Formula  Space group  Functional  Remark  Result
LaMnNP  #129  PBEsol+SOC  -  total spin moment 1.44 μB per formula unit
Cu2ZnIn2S5  #21  HSE06+D3  -  total magnetic moment per formula unit 0.00 μB
Cs2TlYI6  #225  HSEsol  -  total magnetization 0.00 μB per formula unit
MgPt2Al2  P-3m1  GGA-PBEsol  -  total magnetization 0.00 μB per formula unit
nickel orthotellurate  #146  r²SCAN  the magnetic order is undecided  magnetic moment 0.00 μB per formula unit
NaTiSSe  #25  RPBE  another spin order may be lower  magnetic moment 1.00 μB per formula unit
Y4MgS7  #12  r²SCAN  -  total magnetic moment 0.00 μB per formula unit
Bi16O25  #1  r²SCAN  -  total spin moment per formula unit 0.00 μB
ytterbium(III) sulfide  #62  r²SCAN  -  total magnetic moment 0.00 μB per formula unit
Pb3O2  #59  r2SCAN+rVV10  -  total spin moment per formula unit 0.00 μB
VPt3S3Se5  #156  r2SCAN+D3(BJ)  another spin order may be lower  net magnetic moment 1.16 μB/formula unit
LaAg3Au  P21/m  r²SCAN  -  magnetic moment 0.00 μB per formula unit
Co8Sn  #139  GGA-PBEsol  -  net magnetic moment per f.u. 11.26 μ_B
γ-pentaniobium trisilicide  -  r²SCAN  -  net moment per formula unit 0.00 μB
Yb2(CN2)3  #167  r²SCAN  -  magnetic moment per formula unit 2.00 μB
Ru2Ni3Ag3  #25  HSE12  another spin order may be lower  total spin moment per formula unit 7.02 μB